DFT results

HfO2–SiO2 glass (50 mol% HfO2, 50 mol% SiO2) by r2SCAN with HSE06's shift (remark: a learned potential made the glass) => calculated Tauc band gap 5.897 eV, refractive index (633 nm) 1.788
TiO2–SiO2 glass (91 mol% TiO2, 9 mol% SiO2) by r2SCAN with HSE06's shift (remark: a learned potential made the glass) => calculated Tauc band gap 4.026 eV, refractive index (633 nm) 2.364
SiO2–CaO–B2O3 glass (68.4 mol% SiO2, 24.6 mol% CaO, 7 mol% B2O3) by r2SCAN with HSE06's shift (remark: a learned potential made the glass) => calculated Tauc band gap 6.780 eV, refractive index (633 nm) 1.548
SnO2–Ga2O3–WO3 glass (71 mol% SnO2, 18.3 mol% Ga2O3, 10.7 mol% WO3) by r2SCAN with HSE06's shift (remark: a learned potential made the glass) => calculated Tauc band gap 2.935 eV, refractive index (633 nm) 2.034
TiO2–ZrO2–Y2O3–Lu2O3 glass (45.8 mol% TiO2, 33.7 mol% ZrO2, 12.7 mol% Y2O3, 7.8 mol% Lu2O3) by r2SCAN with HSE06's shift (remark: a learned potential made the glass) => calculated Tauc band gap 4.342 eV, refractive index (633 nm) 2.211
Ge23Se77 glass (at.%) by r2SCAN with HSE06's shift (remark: a learned potential made the glass; this method failed a lab check: Tauc gap, between like materials) => calculated Tauc band gap 1.749 eV
Si0.61Mg0.39O1.05N0.37 glass by r2SCAN with HSE06's shift (remark: a learned potential made the glass) => calculated Tauc band gap 5.262 eV, refractive index (633 nm) 1.693
amorphous Ta59Al22Hf19 oxide by r2SCAN with HSE06's shift (remark: a learned potential made the glass) => calculated Tauc band gap 4.809 eV, refractive index (633 nm) 2.024
amorphous La40Ta36Nb24 oxide by r2SCAN with HSE06's shift (remark: a learned potential made the glass) => calculated Tauc band gap 4.716 eV, refractive index (633 nm) 2.072
SiO2–MgO–Al2O3 glass (82.3 mol% SiO2, 13.5 mol% MgO, 4.2 mol% Al2O3) by r2SCAN with HSE06's shift (remark: a learned potential made the glass) => calculated Tauc band gap 6.85 eV, refractive index (633 nm) 1.517
SiO2–MgO–TiO2 glass (64 mol% SiO2, 27 mol% MgO, 9 mol% TiO2) by r2SCAN with HSE06's shift (remark: a learned potential made the glass) => calculated Tauc band gap 4.648 eV, refractive index (633 nm) 1.616
amorphous Al52B35P13 oxide by r2SCAN with HSE06's shift (remark: a learned potential made the glass) => calculated Tauc band gap 6.746 eV, refractive index (633 nm) 1.541
GeO2–SiO2–TiO2–Ta2O5 glass (35.6 mol% GeO2, 28.9 mol% SiO2, 24.4 mol% TiO2, 11.1 mol% Ta2O5) by r2SCAN with HSE06's shift (remark: a learned potential made the glass) => calculated Tauc band gap 4.649 eV, refractive index (633 nm) 1.827
As27Te65S8 glass (at.%) by r2SCAN with HSE06's shift (remark: a learned potential made the glass; this method failed a lab check: Tauc gap, between like materials) => calculated Tauc band gap 0.730 eV
Sb57Te13Se30 glass (at.%) by r2SCAN with HSE06's shift (remark: a learned potential made the glass; this method failed a lab check: Tauc gap, between like materials) => calculated Tauc band gap 0.476 eV
SiO2–MgO–ZnO–Al2O3 glass (66.7 mol% SiO2, 14.6 mol% MgO, 14.6 mol% ZnO, 4.2 mol% Al2O3) by r2SCAN with HSE06's shift (remark: a learned potential made the glass) => calculated Tauc band gap 5.325 eV, refractive index (633 nm) 1.558
Si0.58Mg0.34Ca0.08O1.07N0.34 glass by r2SCAN with HSE06's shift (remark: a learned potential made the glass) => calculated Tauc band gap 5.391 eV, refractive index (633 nm) 1.687
amorphous Si55B40Al5 oxide by r2SCAN with HSE06's shift (remark: a learned potential made the glass) => calculated Tauc band gap 8.001 eV, refractive index (633 nm) 1.465
amorphous Hf61Y31Si8 oxynitride with 8% N by r2SCAN with HSE06's shift (remark: a learned potential made the glass) => calculated Tauc band gap 4.629 eV, refractive index (633 nm) 2.057
Sn11Sb19Te64S6 glass (at.%) by r2SCAN with HSE06's shift (remark: a learned potential made the glass; this method failed a lab check: Tauc gap, between like materials) => calculated Tauc band gap 0.241 eV
Ge44Sb22Se34 glass (at.%) by r2SCAN with HSE06's shift (remark: a learned potential made the glass; this method failed a lab check: Tauc gap, between like materials) => calculated Tauc band gap 0.340 eV
Ag9Ge24Te67 glass (at.%) by r2SCAN with HSE06's shift (remark: a learned potential made the glass; this method failed a lab check: Tauc gap, between like materials) => calculated Tauc band gap 0.387 eV
HfO2–Al2O3 glass (78.8 mol% HfO2, 21.2 mol% Al2O3) by r2SCAN with HSE06's shift (remark: a learned potential made the glass) => calculated Tauc band gap 5.713 eV, refractive index (633 nm) 1.970
amorphous Hf93Al7 oxynitride with 50% N by r2SCAN with HSE06's shift (remark: a learned potential made the glass) => calculated Tauc band gap 3.34 eV, refractive index (633 nm) 2.458
amorphous Al91Si9 oxide by r2SCAN with HSE06's shift (remark: a learned potential made the glass) => calculated Tauc band gap 5.640 eV, refractive index (633 nm) 1.679
Ge31As38Se31 glass (at.%) by r2SCAN with HSE06's shift (remark: a learned potential made the glass; this method failed a lab check: Tauc gap, between like materials) => calculated Tauc band gap 0.830 eV
amorphous Ge32Se44S24 by r2SCAN with HSE06's shift (remark: a learned potential made the glass; this method failed a lab check: Tauc gap, between like materials) => calculated Tauc band gap 1.602 eV
amorphous Zr67Sc21Hf12 oxynitride with 49% N by r2SCAN with HSE06's shift (remark: a learned potential made the glass) => calculated Tauc band gap 2.974 eV, refractive index (633 nm) 2.572
B2O3–Al2O3–SiO2 glass (31 mol% B2O3, 27.8 mol% Al2O3, 41.3 mol% SiO2) by r2SCAN with HSE06's shift (remark: a learned potential made the glass) => calculated Tauc band gap 6.779 eV, refractive index (633 nm) 1.509
Ge36As33Se31 glass (at.%) by r2SCAN with HSE06's shift (remark: a learned potential made the glass; this method failed a lab check: Tauc gap, between like materials) => calculated Tauc band gap 0.681 eV
Ge15P6Te79 glass (at.%) by r2SCAN with HSE06's shift (remark: a learned potential made the glass; this method failed a lab check: Tauc gap, between like materials) => calculated Tauc band gap 0.586 eV
amorphous Sb10Ge7Se83 by r2SCAN with HSE06's shift (remark: a learned potential made the glass; this method failed a lab check: Tauc gap, between like materials) => calculated Tauc band gap 1.390 eV